DFT results

CsCl-type CsBr by r²SCAN -> cell volume V (Z = 1) 80.98 Å³
Ir2 Mo1 Ti1 Y1 (space group I-4m2) by PET-OMat-S (machine-learned potential) -> cell volume V (Z = 2) 194.6 Å³
chalcopyrite ZnSiP2 (space group I-42d) by GGA-PBE -> cell volume V (16 atoms) 309.5 Å³
AgCuCdSiSe4 (space group Pc) by r²SCAN -> cell volume V (Z = 2) 383.5 Å³
CuInSiGeO6 (space group R3) by r²SCAN -> cell volume V (hexagonal axes) 282.0 Å³, number of atoms in the cell 30
CuTcO3 (space group Cc) by r2SCAN+U -> cell volume V (20 atoms) 210.4 Å³
CsInF3 (space group Fm-3m) by r²SCAN -> cell volume V (40 atoms) 828.0 Å³
ordered In0.5Al0.5Ni (space group P4/mmm) by GGA-PBEsol -> cell volume V 53.29 Å³, number of atoms in the cell 4